We ran r2SCAN+rVV10 on In3GaTe4 (space group I-42m) and found that its volume of the unit cell is 498.2 Å³ and its number of formula units Z is 2. When InAlTe<sub>2</sub> (space group I4/mcm) is calculated with DFT-r2SCAN, the unit cell volume (16 atoms) is 500.8 Å³. We ran DFT-r2SCAN on Sc2Co6B (space group I4/mmm) and found that its conventional cell volume is 213.1 Å³ and its number of formula units Z is 2. When Ca<sub>3</sub>Fe<sub>8</sub>Ge<sub>2</sub>As<sub>6</sub> (space group Amm2) is calculated with DFT-r2SCAN, the unit-cell volume (Z = 2) is 701.5 Å³. We ran DFT-PBEsol on Hf8Cr (space group I4/mmm) and found that its unit-cell volume is 364.9 Å³, its number of formula units Z is 2 and its volume per atom is 20.27 Å³. We ran DFT-PBEsol on La<sub>2</sub>Mn<sub>2</sub>CGa<sub>2</sub> (space group C2/m) and found that its cell volume V (14 atoms) is 257.4 Å³. We ran rev-vdW-DF2 on ScHO<sub>2</sub> (space group P2<sub>1</sub>/m) and found that its conventional cell volume is 72.13 Å³ and its number of atoms in the cell is 8. When Ru<sub>2</sub>AuGa<sub>3</sub> (space group P4/mmm) is calculated with DFT-r2SCAN, the cell volume is 86.52 Å³ and the number of atoms in the cell is 6. We ran PET-OMat-S (machine-learned potential) on Zr<sub>2</sub>MoN<sub>3</sub> (space group P-3m1) and found that its conventional cell volume (6 atoms) is 68.55 Å³. When AgCuCl<sub>6</sub> (space group R-3) is calculated with DFT-PBEsol, the unit cell volume (hexagonal axes, Z = 3) is 523.8 Å³. When Y<sub>3</sub>BiO<sub>6</sub> (space group R-3) is calculated with vdW-DF2, the cell volume (hexagonal axes) is 994.1 Å³ and the number of atoms in the cell is 60. When Y<sub>3</sub>NiGa<sub>3</sub>Si<sub>2</sub> (space group P-62m) is calculated with DFT-r2SCAN, the unit cell volume is 168.1 Å³ and the number of formula units Z is 1.